{"formula": "Mg2CuGaSe4", "sg": "No. 39", "xc": "r²SCAN", "energy relative to the ordered I-42m structure [meV/atom]": 10.08}
{"formula": "HfTi2Pt4Sb4", "sg": "Aem2", "xc": "AM05", "remark": "doubtful: it includes the strain energy of another functional's geometry", "energy relative to the ordered I-42m structure [meV/atom]": -2.854}